compound  space group  functional  remark  result
MgTaAg6  P4/mmm  DFT-r2SCAN  -  conventional cell volume 140.1 Å³; number of formula units Z 1; volume per atom 17.52 Å³
Ta$_{3}$WSi$_{2}$C$_{6}$  P3m1  BEEF-vdW  -  conventional cell volume (Z = 1) 153.9 Å³
Al1 Bi3 Sc2  #187  PET-OMat-S (machine-learned potential)  doubtful: it relaxed to a cell whose proportions differ from the given one's by over 8%  conventional cell volume 169.6 Å³; number of formula units Z 1; volume per atom 28.26 Å³
Ti$_{2}$IrGa  Fm$\bar{3}$m  DFT-PBE  -  conventional cell volume 249.4 Å³; number of formula units Z 4
Sc$_{2}$Ti$_{2}$O$_{7}$  C2/m  vdW-DF2  -  conventional cell volume 306.9 Å³; number of formula units Z 2
Ag3BiS4  I-42m  DFT (LDA)  -  conventional cell volume (16 atoms) 370.6 Å³
YSi  P2$_{1}$/m  BEEF-vdW  -  conventional cell volume (4 atoms) 86.13 Å³
NbVN  P31m  TM  -  conventional cell volume 107.4 Å³; number of atoms in the cell 9